At the HSE level, rhombohedral Mo8RuMg23O48 in R3, No. 146 shows a total magnetic moment per atom of 0.00 μB/atom.
At the r2SCAN+U level, monoclinic U3Ba4O10 in C2, No. 5 shows an E_hull of 42 meV/atom and a volumetric mass density of 7.54 g/cc.
According to r²SCAN, a (10-10)-oriented hexagonal Hg2Y surface in P6/mmm, No. 191 (Hg termination above Y) has a surface energy of 1.14 J m⁻².
According to r2SCAN+U, monoclinic MnOF in C2/m, No. 12 has a 3d orbital population per Mn atom (occupied states) of 4.9, a centre of gravity of the occupied Mn 3d states with respect to the top of the valence band of -3.32 eV, a 2p orbital population per O atom (occupied states) of 5.1, a centre of gravity of the occupied O 2p states with respect to the top of the valence band of -2.83 eV, a 2p orbital population per F atom (occupied states) of 5.7 and a centre of gravity of the occupied F 2p states with respect to the top of the valence band of -4.58 eV.
At the mBEEF level, an O_S center in orthorhombic Al2BaS2Se2 in Cccm, No. 66 (sublattice concentration 1/8) (remark: doubtful: it includes the strain energy of another functional's geometry) shows a substitutional energy of -2.14 eV.
At the r²SCAN level, tetragonal Ac2O2Te in I4/mmm, No. 139 shows an n-type DOS effective mass of 0.48 mₑ, an effective density of states at the conduction band edge at room temperature of 8.5e+18 cm^-3, a ΔE to next CB of 0.44 eV, a hole effective mass of 0.63 mₑ, a valence band DOS mass of 4.1 mₑ and a 300 K effective density of valence-band states N_V of 2.1e+20 cm^-3.
According to r2SCAN+rVV10, monoclinic C12H6CdF2N2O4 in C2/c, No. 15 has a theoretical min. direct gap of 3.49 eV.
At the r2SCAN shifted to the HSE06 gap level, ScP2O7 in P21 shows a principal refractive index at 589 nm (8° from a) of 1.50, a b-axis refractive index at 589 nm of 1.28 and an index of refraction at 589 nm almost perpendicular to the ab-plane of 1.39.
At the HSE level, orthorhombic lithium zinc orthophosphate in Pna21, No. 33 shows a theoretical min. direct gap of 6.27 eV and a theoretical E_g (with SOC) of 6.27 eV.
At the r2SCAN+rVV10 level, a self-trapped electron in Ba4In2Te2Se5 in P4/mbm shows a self-trapping energy E_ST of 0.26 eV, a trap level below the conduction band edge of 0.77 eV, a lattice distortion energy of 0.51 eV and a hopping barrier of 0.10 eV.
According to r2SCAN+rVV10, trigonal PuNaRbCl6 in P-31c, No. 163 has a 300 K effective density of valence-band states N_V of 3.2e+20 cm^-3, a VB1–VB2 splitting in the spin channel of the VBM of 0.00 eV and an energy offset to the valence-band maximum of the other spin channel of 0.80 eV.
According to HSE03+SOC, AlInF4 in C2/c (remark: doubtful) has a reciprocal of the direction-averaged inverse hole effective mass of 1.176 mₑ.
According to r²SCAN, tetragonal Al6HfLi in P4/mmm, No. 123 has an average QTAIM charge of Li of 0.85 e, an average QTAIM charge of Hf of 0.71 e and an average QTAIM charge of Al of -0.26 e.
At the r²SCAN level, orthorhombic WMnN2 in Pbcm, No. 57 shows a second-order elastic constant C11 of 542 GPa, a second-order elastic constant C12 of 163 GPa, a second-order elastic constant C13 of 104 GPa, a second-order elastic constant C22 of 548 GPa, a second-order elastic constant C23 of 105 GPa and a second-order elastic constant C33 of 566 GPa.
At the r2SCAN+rVV10 with HSE06 band edges level, N on O's site in GeO in Pca21 (remark: further charges may be stable) shows a number of singly occupied orbitals in the 0 charge state of 1 and a number of singly occupied orbitals in the -1 charge state of 0.00.
At the r²SCAN level, tetragonal Ir2Fe in I4/mmm, No. 139 shows a 3d orbital population per Fe atom (occupied states) of 6.5, a centre of gravity of the occupied Fe 3d states with respect to the Fermi energy of -3.60 eV, a 5d orbital population per Ir atom (occupied states) of 7.9 and a centre of gravity of the occupied Ir 5d states with respect to the Fermi energy of -3.74 eV.
According to r²SCAN, orthorhombic Al5Ir2 in Cccm, No. 66 has an interband contribution to ε_2 at 3 eV of 15 and an interband contribution to ε_2 at 5 eV of 11.
According to r²SCAN, tetragonal CoMgY2La in P4/mmm, No. 123 has a 5d orbital population per La atom (occupied states) of 2.6, a centre of gravity of the occupied La 5d states with respect to the Fermi energy of -1.66 eV, a 4f orbital population per La atom (occupied states) of 0.2, a centre of gravity of the occupied La 4f states with respect to the Fermi energy of -1.22 eV, a 4d orbital population per Y atom (occupied states) of 2.0 and a centre of gravity of the occupied Y 4d states with respect to the Fermi energy of -1.50 eV.
At the HSE level, Sn_Ga–V_Ga in monoclinic gallium sesquioxide (remark: Sn_Ga–v_Ga can rearrange into a lower defect; v_Ga can rearrange into a lower defect) shows a binding energy (positive if bound) for Fermi energy at the conduction band edge of 1.54 eV and a binding energy (positive if bound) for neutral pair from neutral constituents of 3.64 eV.
At the r²SCAN level, a Te_S center (site 5 of 5) in trigonal Zn7MgS5Se3 in P3m1, No. 156 (sublattice concentration 1/15) shows a theoretical largest E_g near the Fermi energy of 2.168 eV and a theoretical electronic gap between occupied and empty levels of 2.168 eV.
At the r2SCAN+rVV10 with HSE06 band edges level, P21/m MoTe2(001) on top of Cmc21 K2Se3(100) (remark: this method failed a lab check: a barrier's change between two metals on one substrate) shows a Schottky barrier to the conduction band of 0.64 eV and a Schottky barrier to the valence band of 0.84 eV.
At the HSE06 + SOC level, hole carriers in monoclinic MgAgYTe3 in P21/m, No. 11 shows a Seebeck coefficient S at T = 900 K and doping concentration 1e+18 cm⁻³ of 449 μV K⁻¹, a Seebeck coefficient S at T = 900 K and doping concentration 1e+19 cm⁻³ of 429 μV K⁻¹, a Seebeck coefficient S at T = 900 K and doping concentration 1e+20 cm⁻³ of 248 μV K⁻¹ and a Seebeck coefficient S at T = 900 K and doping concentration 1e+21 cm⁻³ of 106 μV K⁻¹.
According to r²SCAN, tetragonal MgLaCa14 in P4/mmm, No. 123 has a logarithmic volume derivative of the magnetic moment of 1.82 and a bulk modulus (K) of 18.3 GPa.
According to r²SCAN, orthorhombic magnesium heptaboride in Imma, No. 74 has a Fröhlich coupling constant α for holes of 2.20, a hole polaron binding energy of 45 meV and a mean polar LO phonon energy of 20 meV.
According to r²SCAN, hexagonal RhCu3 in P63/mmc, No. 194 has a density of states within about 0.2 eV of the Fermi energy of 0.768 states/eV per atom.
According to r2SCAN+rVV10, rhombohedral SnPbTe2 in R-3m, No. 166 has a rigidity modulus of 29.7 GPa, a Young's modulus E of 73.2 GPa, a Poisson's ratio of 0.23, a volumetric mass density of 7.32 g/cc, a bulk modulus (K) of 45.5 GPa and a universal elastic anisotropy index of 2.4.
At the r2SCAN shifted to the HSE06 gap level, monoclinic IrCs4O4 in C2/m, No. 12 shows a refractive index extrapolated to infinite wavelength of 1.94, a clamped-ion dielectric permittivity ε(∞) of 3.77, a n at 589 nm of 2.05, a long-wavelength refractive-index anisotropy of 0.222, a birefringence value (Δn) at λ = 589 nm of 0.288 and a lowest photon energy with direct absorption coefficient α_dir ≥ 1 μm⁻¹ of 2.31 eV.
According to GGA-PBEsol, BaAl2ZrO6 in R32 has a V/N of 10.8 Å³/atom.
According to r²SCAN, monoclinic Zn2CdMgTe3S in Cm, No. 8 (remark: doubtful) has a relative permittivity ε_r (electronic contribution, averaged over directions) of 6.621 and a directionally averaged long-wavelength refractive index of 2.573.
At the r²SCAN level, BaAuP in P213 shows a non-SOC r2SCAN band gap of 0.78 eV.
At the r2SCAN+rVV10 level, GaH2P3O10·2H2O in P2/c shows an E_hull of 9 meV/atom, a cohesive energy of 4.65 eV atom⁻¹ and a volumetric mass density of 2.69 g/cc.
According to Boltzmann equation in the hybrid HSE06, Nd4Cu2O7 in C2/m (temperature: 300) has an average phonon broadening relative to mode frequency at room temperature from the BTE with the HSE06 hybrid functional of 9.70 %.